Computed values

1. CsScNpSe5 (Cmcm): r2SCAN+rVV10 magnetisation 0.15 T
2. Al2Pt3Sr (P6/mmm), holes: HSE06+SOC highest power factor over relaxation time (300 K) 1.1 ×10¹⁰ W/(m K² s), highest power factor over relaxation time (600 K) 0.94 ×10¹⁰ W/(m K² s), highest power factor over relaxation time (900 K) 0.031 ×10¹⁰ W/(m K² s)
3. GaSb(110) covered by EuSi2: r2SCAN with HSE06 band edges (remark: this method failed a lab check: a barrier's change between two contacts on one III–V crystal; this method failed a lab check: a barrier's change between two nitrides or other such compounds on Si or Ge) electron barrier 0.39 eV, hole barrier 0.15 eV
4. Au2CaGa4Y (Amm2), (100) slab, half a plane of CaAu termination above Ga: r²SCAN work function 3.2 eV